cubic Ti6IrSb (Pm-3, cubic) was studied in DFT (PBEsol), where its speed of sound (longitudinal, polycrystalline) equals 5.263 km/s, its transverse acoustic velocity vT in polycrystalline form equals 2.477 km/s and its Debye temperature from elastic wave velocities equals 328.9 K.
cubic Y12Co6Te (Im-3, cubic) was studied in r2SCAN meta-GGA, where its d ln M/d ln V equals 2.72 and its bulk modulus −V(∂P/∂V) equals 53.0 GPa.